Calculated properties

r2SCAN meta-GGA run on U2SbAs3 in P-4m2 finished: unit cell volume = 140.7 Å³, number of formula units Z = 1
GGA-PBEsol run on Cd2MgSbBi in Cmc2_1 finished: conventional cell volume = 497.2 Å³, number of atoms in the cell = 20
r2SCAN meta-GGA run on cesium lead sulfide Cs2PbS3 in C2/m finished: conventional cell volume = 917.0 Å³, number of atoms in the cell = 24
r²SCAN+rVV10 run on cadmium zinc tin nitride CdZn2Sn3N6 in Pna2_1 finished: unit-cell volume (Z = 4) = 673.4 Å³